Task: estimate the PBEsol+D3(BJ) result for a neutral mercury antisite on the aluminum site (HgAl) in AlHg2KS4 (I222) (cell size N_atoms = 32) (remark: doubtful: the moment doesn't fit the electron count, so bands are partly filled on this k-mesh).
Answer: total magnetization of the cell 0.818 μ_B and largest atomic spin magnetic moment 0.134 μ_B

Q: What does r²SCAN+rVV10 give for the Pt3Ge (101)/RbF (100) interface?
A: The shortest nearest-neighbor distance across the interface is 1.97 angstrom and the interface dipole (ID) is 2.89 eV.

Task: estimate the r²SCAN with HSE06 band edges result for promethium incorporated on the lanthanum sublattice (PmLa) in BiLaO4 (C2/c) (atomic chemical potentials pinned by the products of host decomposition).
Answer: energy of formation for net charge +4 with the electron chemical potential at the VBM -2.36 eV and energy of formation for net charge +3 with the electron chemical potential at the VBM -1.84 eV

Q: What does r²SCAN give for Co2Y3Si3 (Cmcm)?
A: The 4d-projected local density of states at the Fermi level per eV per yttrium atom is 0.31, the 3d-projected local density of states at the Fermi level per eV per cobalt atom is 0.50 and the 3p-projected local density of states at the Fermi level per eV per silicon atom is 0.15.

Q: What does r²SCAN+rVV10 shifted to the HSE06 gap give for Tl5CmS4 (C2/m)?
A: The calculated absorption threshold measured from the band-gap energy is 0.97 eV, the photon energy hν at the 10 per micron onset of direct absorption is 2.13 eV, the absorption coefficient at 589 nm from direct transitions is 8.4 per μm and the ideal PCE at 0.5 μm absorber thickness (direct transitions only) is 10.0 %.

Q: What does Stillinger-Weber (force field) give for ZnCd3S3Te (P3m1) (+3% (0001) biaxial strain)?
A: The volume is 26.3 Å³/atom.

Task: estimate the r²SCAN result for Zn2GeSiAs4 (I-4) (temperature: 300 K).
Answer: lattice thermal conductivity along the a axis 20 W m⁻¹ K⁻¹, lattice contribution to the b-axis thermal conductivity 20 W m⁻¹ K⁻¹ and lattice thermal conductivity along the c axis 19 W m⁻¹ K⁻¹

Task: estimate the r²SCAN result for Yb4As2O (I4/mmm).
Answer: calculated Eg^SOC 0.00 eV

Q: What does r²SCAN give for Au2Pd8Ge (C2/m)?
A: The second-order elastic constant C46 is -14.2 GPa.

Task: estimate the HSE06 + spin-orbit coupling result for free holes in ZrOF2 (Pca2_1).
Answer: peak relaxation-time-normalized power factor at 300 K with S at least 100 μV K⁻¹ in absolute value 9.2 ×10¹⁰ W/(m K² s)

Q: What does r²SCAN give for SrPdAl2 (Cmcm)?
A: The per-atom electron population of the occupied Pd(4d) states is 9.4, the centroid of the occupied Pd 4d PDOS (EF = 0) is -3.88 eV, the per-atom electron population of the occupied Al(3p) states is 2.5 and the centroid of the occupied Al 3p PDOS (EF = 0) is -2.57 eV.

Q: What does HSE06 give for double perovskite MnNiDy2O6 (remark: 4f levels left out)?
A: The calculated band gap is 3.07 eV.

Q: What does r²SCAN give for Ca3PtP2 (Pnma)?
A: The per-atom electron population of the occupied Pt(5d) states is 9.3, the occupied Pt 5d band center relative to the valence band maximum is -3.62 eV, the per-atom electron population of the occupied P(3p) states is 4.6 and the occupied P 3p band center relative to the valence band maximum is -2.91 eV.

Q: What does r²SCAN give for TlBrO4 (Pnma)?
A: The calculated band gap is 3.80 eV.

Task: estimate the HSE06+D3 result for Al2SiSe (I-42d).
Answer: calculated band gap 1.70 eV

Task: estimate the r²SCAN+rVV10 result for CH7N7O4 (Pc).
Answer: formation energy from the elements -0.21 eV atom⁻¹

Q: What does r²SCAN give for IrNi2Co2 (C2/m)?
A: The second-order elastic constant C46 is -8.6 GPa.

Task: estimate the r²SCAN+U result for RbNi2F6 (Fd-3m).
Answer: C_abs/V of a small sphere in water (400–700 nm) 6.1 μm²/μm³ and C_abs/V of a small sphere in water (700–1350 nm) 24 μm²/μm³

Q: What does r²SCAN give for BiPd6Sr2 (C2/m)?
A: The zz component of the Sr electric-field-gradient tensor in its principal axis system is 1.53 ×10²¹ V/m², the η of the EFG at Sr is 0.13, the magnitude of the Sr quadrupole coupling constant is 11.3 MHz, the max. NQR freq. (Sr) is 1.87 MHz, the zz component of the Bi electric-field-gradient tensor in its principal axis system is -17.8 ×10²¹ V/m² and the η of the EFG at Bi is 0.72.

Q: What does r²SCAN give for Nb6Zr13Hf8N27 (Fm-3m)?
A: The calculated band gap is 0.00 eV.

Task: estimate the HSE06+D3 result for SiPOF5 (Cm).
Answer: formation energy from the elements -2.79 eV atom⁻¹

Task: estimate the r²SCAN+rVV10 result for Pu3NpRb3Te8 (R-3m).
Answer: NN Np–Te separation 3.08 angstrom, NN Pu–Te separation 3.14 angstrom and NN Rb–Te separation 3.64 angstrom

Task: estimate the r²SCAN result for CaYCo4P4 (P4/mmm).
Answer: unscreened Drude ħω_p 4.05 eV, minimum Drude plasma frequency over polarization directions 3.80 eV, lowest plasmon frequency 18.65 eV, solar absorptance of an opaque sample 50 %, visible light transmittance of a 10 nm film 31 % and hyperbolic window width 0.00 eV

Task: estimate the HSE06 result for GdCl2 (R3m).
Answer: calculated direct gap Eg^dir 1.74 eV

Q: What does HSE06 + spin-orbit coupling give for the GaAs–In0.125Al0.8125Ga0.0625P heterointerface (substrate: GaAs(001))?
A: The conduction-band edge of In0.125Al0.8125Ga0.0625P above that of GaAs is -0.173 eV, the valence-band edge of GaAs above that of In0.125Al0.8125Ga0.0625P is 0.815 eV, the calculated energy gap of GaAs is 1.304 eV and the calculated energy gap of In0.125Al0.8125Ga0.0625P is 1.947 eV.

Task: estimate the r²SCAN result for Ga7Ti (Fm-3m) (+1% (001) biaxial strain).
Answer: volume 16.7 Å³/atom

Q: What does r²SCAN+rVV10 give for C6H4ClNO3 (P2_1/c)?
A: The hull distance is 218 meV atom⁻¹, the atomisation energy per atom is 5.16 eV atom⁻¹ and the theoretical density is 1.84 g/cm^3.

Task: estimate the HSE06 result for a neutral zinc-site vacancy (VZn) (site 3 of 4) in Ga3Zn7 (P-1) (cell size N_atoms = 30).
Answer: mean density of states in a window of roughly ±0.4 eV centred on EF 0.233 states/eV per atom

Q: What does HSE06 give for SnCd2Cs3Cl9 (P-3m1)?
A: The calculated band gap is 2.29 eV.

Q: What does r²SCAN give for NbRu2Ge (I4/mmm)?
A: The ⟨V_Bader⟩(Ru) is 16.3 Å³, the ⟨V_Bader⟩(Nb) is 12.2 Å³ and the ⟨V_Bader⟩(Ge) is 13.9 Å³.

Q: What does optPBE-vdW give for Cu2CaSr (Fm-3m)?
A: The volume is 25.0 Å³/atom.

Task: estimate the r²SCAN + spin-orbit coupling result for Li3NaSi6 (Pnma) (remark: The undoped crystal's own electrons and holes change the coefficient by 10 μV/K or more up to 10¹⁸ per cm³ at 300 K, up to 10¹⁹ at 600 K and up to 10²⁰ at 900 K, and the second set's often at heavier doping and lower temperature too. Those values hang on the gap, and on giving electrons and holes the same relaxation time. r2SCAN usually makes a gap too narrow. HSE06 gives these bands a gap of 0.47 eV).
Answer: ni at 300 K 1.9e+17 cm⁻³, ni at 600 K 6.4e+18 cm⁻³ and ni at 900 K 2.7e+19 cm⁻³